Crystal, Symmetry, Method, "Unit cell volume (hexagonal axes, Z = 3) [Å³]", Volume per atom [Å³]
Li2PaIrO6, R-3, r2SCAN, 346.2, 11.54